formula & symmetry & case & method & remark & result \\
\hline
TaGe$_{2}$(10$\bar{1}$0) (P6$_{2}$22)/AlP(110) (F$\bar{4}$3m) interface & - & - & r²SCAN+rVV10 & this method failed a lab check: work of separation & work of interfacial separation 1.81 J m⁻² \\
W$_{2}$Ta$_{3}$Ni & No. 123 & +4.5% shear strain between [001] and [100] & HSE06 & - & calculated band gap 0.00 eV \\